Crystal  Symmetry  Method  Reflectance at a wavelength of 450 nm [%]  Reflectance at a wavelength of 550 nm [%]  Reflectance at a wavelength of 633 nm [%]  Reflectance at a wavelength of 650 nm [%]
La2Ni2Ru  C2/c  r2SCAN meta-GGA  55  57  58  58
YSc2GaC  P4/mmm  r2SCAN meta-GGA  54  51  47  46
PuCm2O6  P-3m1  r²SCAN+U  17  21  24  25
PdZn3  I4/mmm  r2SCAN meta-GGA  56  59  60  64
Y3IrPt2In3  P-62m  r2SCAN meta-GGA  49  43  46  45
YSc2Se4  P2/m  r2SCAN meta-GGA  29  21  16  15
CuPt-ordered InSb0.5As0.5  -  r²SCAN+rVV10  38  39  42  43
HfNi2Si2  I4/mmm  r2SCAN meta-GGA  40  44  42  42
Ca3MgPd3  Cmcm  r2SCAN meta-GGA  42  52  62  64
Sc4RuRh3  I4/mmm  r2SCAN meta-GGA  34  42  57  59
Hf3Mo2Ga3  P6_3/mcm  r2SCAN meta-GGA  52  53  55  55
Ba2SrLaSe4  P2/m  r²SCAN+rVV10  15  10  7  7
Zr2IrGe  P2_1/m  r2SCAN meta-GGA  45  48  51  52
Hf2CrIr  Fm-3m  r2SCAN meta-GGA  50  52  51  51
Y2RuPt3Ge4  P-4m2  r2SCAN meta-GGA  43  51  57  58
Sc8SbAs3Te4  R-3m  r2SCAN meta-GGA  33  34  33  33